PET-OMat-S (machine-learned potential) predicts that MgBi2O6 in P42/mnm has a min. optical phonon freq. at Γ (imag. as negative) of -90.17 cm⁻¹.
HSE gives PbRuTeO6 in P312 (+1% biaxial strain in the (0001) plane) a min. optical phonon freq. at Γ (imag. as negative) of 65.60 cm⁻¹.
r2SCAN+D3(BJ) predicts that Cd3BeSe2Te2 in Pmm2 has a min. optical phonon freq. at Γ (imag. as negative) of 27.79 cm⁻¹.
HSE predicts that SnPbAg2Cl6 in R3 has a min. optical phonon freq. at Γ (imag. as negative) of 28.93 cm⁻¹.
GGA-PBEsol predicts that ZnRhHf2 in Fm-3m has a min. optical phonon freq. at Γ (imag. as negative) of 83.71 cm⁻¹.
HSE predicts that Ru2Mo3Cr in R-3m (+1.2% biaxial strain parallel to (11-20)) has a min. optical phonon freq. at Γ (imag. as negative) of 60.01 cm⁻¹.
SevenNet-l3i5 (machine-learned potential) predicts that LiScPtSi in F-43m has a min. optical phonon freq. at Γ (imag. as negative) of 140.2 cm⁻¹.
MACE-MPA-0 (machine-learned potential) gives YAgSSe in R3m (in the NaYSSe lattice) a min. optical phonon freq. at Γ (imag. as negative) of 21.45 cm⁻¹.
HSE gives MgSiO3 post-perovskite in Cmcm (+2.25% shear strain between [010] and [100]) a min. optical phonon freq. at Γ (imag. as negative) of 199.2 cm⁻¹.
GGA-PBEsol predicts that In2Sc2BN5 in R3m has a min. optical phonon freq. at Γ (imag. as negative) of -553.3 cm⁻¹, an average electronic part of the relative permittivity of 10.47 and a directionally averaged long-wavelength refractive index of 3.236.
WC gives BiAgBa in P63/mmc a min. optical phonon freq. at Γ (imag. as negative) of 13.23 cm⁻¹.
PET-OMAD-S (machine-learned potential) gives V5Zn in Cmmm a min. optical phonon freq. at Γ (imag. as negative) of 115.9 cm⁻¹.
r²SCAN gives Ga2AuAg3La2Mg2 in C2 a min. optical phonon freq. at Γ (imag. as negative) of 37.63 cm⁻¹.
r²SCAN gives GaMg3La4 in R-3m ([1-100] axis strained by +3%, remaining dimensions unchanged) a min. optical phonon freq. at Γ (imag. as negative) of 59.20 cm⁻¹.
GGA-PBEsol gives AlMn5 in P4/mmm a min. optical phonon freq. at Γ (imag. as negative) of 146.6 cm⁻¹.
GGA-PBEsol gives 10H-SiC in P3m1 (+1% (10-10) biaxial strain, out-of-plane dimension fixed) a min. optical phonon freq. at Γ (imag. as negative) of 88.66 cm⁻¹, an average electronic part of the relative permittivity of 7.243 and a directionally averaged long-wavelength refractive index of 2.691. In experiments on unstrained SiC (phase not stated), the electronic permittivity is 6.7 (table mostly at 300 K). In experiments on unstrained SiC (wurtzite, P63mc), the refractive index is 2.648 (at 589.5 nm).